According to r2SCAN+rVV10, C₁₇H₁₁IN₆ (Cc) has an electron density of states mass of 7.3 m_e, an effective density of conduction states at 300 K of 4.9e+20 per cm³, a distance to the next conduction band of 0.00 eV, a hole mass of 5.9 m_e, a hole density of states mass of 9.8 m_e and an effective density of valence states at 300 K of 7.7e+20 per cm³.
At the r2SCAN+rVV10 with HSE06 band edges level, cubic Li(110)/tetragonal ThOTe(001) (remark: this method failed a lab check: a barrier's change between two metals on one substrate) shows an electron barrier of -0.39 eV and a hole barrier of 0.93 eV.
According to r²SCAN, Mg2PtZn (Pmmn) has a field gradient Vzz (Mg) of 0.42 ×10²¹ V/m², a field gradient's asymmetry (Mg) of 0.69, a quadrupole coupling size (Mg) of 2.04 MHz, a highest NQR line (Mg) of 0.569 MHz, a field gradient Vzz (Zn) of 2.15 ×10²¹ V/m² and a field gradient's asymmetry (Zn) of 0.33.
According to PBEsol, SnCdSSe (P2/m) ((001) in-plane biaxial strain of -2.4%) (remark: doubtful) has an extinction coefficient at 589 nm of 1.877.
At the r²SCAN level, YCuZnAs₂ (P3m1) (at a temperature of 300 K) shows a frequency below which heat is carried in 100 nm grains (50%) of 54 cm-1 and a frequency below which heat is carried in 100 nm grains (90%) of 122 cm-1.
According to r²SCAN, MoIr₂Pt (Ama2) has a colour CIELAB (L*) of 83, a colour CIELAB (a*) of 0.00, a colour CIELAB (b*) of -2 and a colour CIELAB (C*) of 2.
According to r²SCAN, ordered BaAu₂Sn₀.₅Ge₁.₅ (P-4m2) has an interband ε2 (0.5 eV) of 69, an interband ε2 (0.75 eV) of 29, an interband ε2 (1 eV) of 22, an interband ε2 (1.25 eV) of 20, an interband ε2 (1.5 eV) of 19 and an interband ε2 (2 eV) of 11.
According to r2SCAN with HSE06 band edges, a Sb vacancy defect in BiSnSbO₆ (P312) (in the growth limit that most favours this defect) (remark: further charges may be stable) has a formation energy with Fermi level at valence band top (charge 0) of 7.95 eV, a formation energy with Fermi level at valence band top (charge -1) of 8.70 eV, a formation energy with Fermi level at valence band top (charge -2) of 9.70 eV, a formation energy with Fermi level at valence band top (charge -3) of 10.83 eV and a formation energy with Fermi level at valence band top (charge -5) of 13.63 eV.